Calculated properties

Calculations on WRbO3 [Pm-3m] with DFT-PBEsol yield a unit cell volume of 61.90 Å³ and a number of atoms in the cell of 5.
Calculations on ReCaH9 [P63/mmc] with PET-OMat-S+D3(BJ) (machine-learned potential) yield a unit cell volume (Z = 2) of 175.3 Å³.
With DFT-PBEsol, we obtain for Mg2CaK2Te4 [C2/m] a unit cell volume (Z = 2) of 604.8 Å³ and a volume per atom of 33.60 Å³.
Calculations on half-Heusler SnPtSc with MS-PBEl yield a unit cell volume (12 atoms) of 260.2 Å³.